Calculated properties

compound & symmetry & system & functional & remark & result \\
\hline
BaZn$_3$V$_2$O$_8$(OH)$_2$ & #166 & vanadium vacancy defect (Va$_\text{V}$), at the defect's most favorable μ limit & r2SCAN with HSE06 band edges & By its imaginary polar vibration the perfect crystal would distort at 0 K, and these numbers are for the undistorted form & defect formation energy of the +2 charge state for E$_F$ at the valence band edge 1.76 eV; defect formation energy of the +1 charge state for E$_F$ at the valence band edge 3.62 eV; defect formation energy of the 0 charge state for E$_F$ at the valence band edge 6.16 eV; defect formation energy of the -2 charge state for E$_F$ at the valence band edge 10.35 eV; defect formation energy of the -4 charge state for E$_F$ at the valence band edge 17.14 eV \\
Sr$_2$Fe$_2$O$_7$ & #227 & - & DFT-r2SCAN & - & G 74 GPa; Young modulus 191 GPa \\
Ba$_2$FePdO$_6$ & #225 & - & r2SCAN+U & - & formation energy per atom -1.9 eV atom⁻¹ \\
amorphous 54Al$_2$O$_3$-39La$_2$O$_3$-7Ta$_2$O$_5$ (mol%) & - & - & DFT-r2SCAN & a learned potential made the glass & ε$_s$ 16.388 \\
Sr$_8$RhPt$_2$ & #12 & - & DFT-r2SCAN & - & total DOS at the Fermi energy calculated with SOC 0.48 per eV per atom \\
K$_2$ZnSn$_2$Se$_6$ & #130 & - & RPBE & it relaxed far from the starting structure & formation energy per atom -0.7 eV atom⁻¹ \\
Cs$_2$CrClBr$_5$ & #107 & under biaxial strain of -1.2% in the (001) plane & DFT-PBEsol & - & mean atomic volume 31 Å³/atom \\
C15 Laves phase BaPd2 & Fd-3m & electrons & r2SCAN + spin-orbit coupling & The undoped crystal's own electrons and holes change the coefficient by 10 μV/K or more up to 10²¹ per cm³ at 300 K, up to 10²¹ at 600 K and up to 10²¹ at 900 K, and the second set's often at heavier doping and lower temperature too. Those values hang on the overlap, and on giving electrons and holes the same relaxation time. HSE06 gives these bands no gap & absolute Seebeck coefficient S(T = 900 K) at doping level N = 1e+18 cm⁻³ -47 μV K⁻¹; absolute Seebeck coefficient S(T = 900 K) at doping level N = 1e+19 cm⁻³ -48 μV K⁻¹; absolute Seebeck coefficient S(T = 900 K) at doping level N = 1e+20 cm⁻³ -51 μV K⁻¹; absolute Seebeck coefficient S(T = 900 K) at doping level N = 1e+21 cm⁻³ -67 μV K⁻¹ \\